DFT results

- VSn2 (No. 70): PBEsol density of states N(E) averaged over approximately EF ± 0.4 eV 0.690 states/eV per atom, Hill-averaged shear modulus GH 58.68 GPa, VRH-averaged elastic modulus E 148.9 GPa, Hill-averaged Poisson ratio 0.269, aggregate compressional wave velocity VP 4.781 km/s, polycrystalline shear wave velocity 2.687 km/s
- Ti5NbRu6 (No. 71), neutral N in an interstitial position, 24 atoms per supercell: HSE06 density of states N(E) averaged over approximately EF ± 0.4 eV 0.240 states/eV per atom
- α-Ti3C2Si, Li substituting for Ti (6-fold site), 5.56% Li substitution: HSE06 density of states N(E) averaged over approximately EF ± 0.4 eV 0.244 states/eV per atom
- AgAu8Cu6 (No. 148): PBEsol density of states N(E) averaged over approximately EF ± 0.4 eV 0.323 states/eV per atom, ΔH_mix relative to Au3Cu2 (P-3m1) and Ag3Cu2 (P-3m1) -6.874 meV/atom
- MgNi3O4 (No. 223): PBEsol density of states N(E) averaged over approximately EF ± 0.4 eV 0.312 states/eV per atom
- Ge2Te3Se (No. 8): rVV10 density of states N(E) averaged over approximately EF ± 0.4 eV 0.460 states/eV per atom, highest Gamma-point phonon wavenumber of the calculated cell 248.3 1/cm
- W3MoSe4Te4 (No. 6), (001) in-plane biaxial strain of -3%: r2SCAN+D3(BJ) density of states N(E) averaged over approximately EF ± 0.4 eV 0.260 states/eV per atom, energy relative to the unstrained structure 28.28 meV/atom, mean in-plane normal stress in the tension-positive convention -6.363 GPa
- Bi2Te3-type indium(III) telluride: rVV10 density of states N(E) averaged over approximately EF ± 0.4 eV 0.394 states/eV per atom
- Nb2WAl (No. 123): LDA density of states N(E) averaged over approximately EF ± 0.4 eV 0.759 states/eV per atom
- Nb2FeB2 (No. 127): HSE06 density of states N(E) averaged over approximately EF ± 0.4 eV 0.240 states/eV per atom, spin polarisation in the vicinity of the Fermi level -8.44 %, highest spin magnetic moment among all atomic sites 2.871 μ_B
- In9GaPb2 (No. 123), (010) in-plane biaxial strain of +1.5%: r2SCAN density of states N(E) averaged over approximately EF ± 0.4 eV 0.469 states/eV per atom
- Pt2Te3 (No. 167), Sb substituting for Pt, site fraction 1/12: rev-vdW-DF2 density of states N(E) averaged over approximately EF ± 0.4 eV 0.521 states/eV per atom